Computed values

With r2SCAN, we obtain for BaMn$_{2}$As$_{2}$ in I4/mmm an elastic constant (C11) of 110 GPa, an elastic constant (C12) of 14.0 GPa, an elastic constant (C13) of 30.2 GPa, an elastic constant (C33) of 80.4 GPa, an elastic constant (C44) of 23.3 GPa and an elastic constant (C66) of 31.7 GPa.
With r2SCAN+rVV10, we obtain for C6H6CdN8O4 in C2/c an elastic constant (C46) of -1.8 GPa.